First-principles data

## K2Pt(H2O2)(CN)4 in C2/c, No. 15
r2SCAN results
unit-cell volume (Z = 4): 945.0 Å³

## BaAu3Si in Pm-3m
PET-MAD-S 1.6 (machine-learned potential) results
unit-cell volume: 121.5 Å³
number of formula units Z: 1
volume per atom: 24.30 Å³

## Li2ZnSiS4 in I-4, No. 82
r2SCAN+rVV10 results
unit-cell volume: 305.6 Å³
number of formula units Z: 2

## MnFe6 intermetallic in C2/m, No. 12
PBEsol results
unit-cell volume (14 atoms): 151.7 Å³

## Hf2Si2SO7 in Cm, No. 8
MACE-MPA-0 (machine-learned potential) results
unit-cell volume: 302.1 Å³
number of formula units Z: 2
volume per atom: 12.59 Å³

## ThHfBr8 in I-4m2
r2SCAN+rVV10 results
unit-cell volume: 590.4 Å³
number of formula units Z: 2

## ZnCd3Te4 in Amm2
vdW-DF2 results
unit-cell volume: 601.3 Å³
number of formula units Z: 2

## copper magnesium chloride (CuMgCl3) in P2_1/m, No. 11
r2SCAN+rVV10 results
unit-cell volume: 208.2 Å³
number of formula units Z: 2
volume per atom: 20.82 Å³

## Sc6YInO12 in R-3
PBEsol results
unit-cell volume (hexagonal axes): 740.3 Å³
number of atoms in the cell: 60

## AlGaN2 in R-3m
PET-OMat-S (machine-learned potential) results
unit-cell volume (hexagonal axes): 108.9 Å³
number of formula units Z: 3

## lithium thorium tin selenide (Li2ThSnSe4) in P2/m, No. 10
PBEsol results
unit-cell volume: 191.8 Å³
number of atoms in the cell: 8

## K2SiCl6 in Fm-3m
r2SCAN+rVV10 results
unit-cell volume (36 atoms): 866.5 Å³
volume per atom: 24.07 Å³

## lithium magnesium oxide (Li6MgO4) in P4_2/nmc, No. 137
r2SCAN results
unit-cell volume (22 atoms): 195.4 Å³

## Mg2GeSe4 in Pnma, No. 62
revPBE results
unit-cell volume (28 atoms): 711.8 Å³

## GaInPSb in R3m, No. 160
MACE-MPA-0 (machine-learned potential) results
unit-cell volume (hexagonal axes): 336.0 Å³
number of formula units Z: 3

## As4Se3SBr4 in Cm, No. 8
BEEF-vdW results
unit-cell volume (Z = 2): 711.0 Å³

## AcAgTeSe in R-3m, No. 166
r2SCAN+rVV10 results
unit-cell volume (hexagonal axes, 24 atoms): 747.8 Å³

## Th3P4-type Sm3Te4
r2SCAN results
unit-cell volume (Z = 4): 848.1 Å³
volume per atom: 30.29 Å³

## AuAg intermetallic in R-3m, No. 166
MACE-MPA-0 (machine-learned potential) results
unit-cell volume (hexagonal axes, 6 atoms): 107.7 Å³

## TaTi2Si3C6 in P3m1
PBEsol results
unit-cell volume: 140.7 Å³
number of atoms in the cell: 12

## SrCaIn2Al2Te5Se3 in P1
HSE06 results
unit-cell volume: 451.8 Å³
number of formula units Z: 1

## Sn7S2SeTe4 in R3m, No. 160
r2SCAN results
unit-cell volume (hexagonal axes): 1249 Å³
number of formula units Z: 3

## LiLa2AgO4 in P4/mmm
r2SCANh results
unit-cell volume (8 atoms): 119.4 Å³

## CsRbK4Cl6 in C2/m
HSE06 results
unit-cell volume: 829.7 Å³
number of formula units Z: 2

## Cs2MnF4 in I4/mmm
PBEsol results
unit-cell volume (14 atoms): 269.6 Å³

## COS in R3m, No. 160
optPBE-vdW results
unit-cell volume (hexagonal axes, Z = 3): 194.5 Å³

## silver aluminum sulfide (AgAl5S8) in F-43m, No. 216
PET-MAD-S 1.6 (machine-learned potential) results
unit-cell volume: 1036 Å³
number of formula units Z: 4
volume per atom: 18.50 Å³

## zirconium gallium silicide (ZrGaSi2) in Pmma, No. 51
r2SCAN results
unit-cell volume (Z = 20): 1417 Å³

## CdSn3TeSe3 in Amm2, No. 38
PBEsol results
unit-cell volume (16 atoms): 424.3 Å³

## SbSi3Te6 in P-31m
HSE06+D3 results
unit-cell volume (Z = 2): 600.6 Å³

## Al2GeTe in I-42d
HSE06+D3 results
unit-cell volume: 411.5 Å³
number of formula units Z: 4

## Sb2Te3 in R-3m
LDA results
unit-cell volume (hexagonal axes, 15 atoms): 463.6 Å³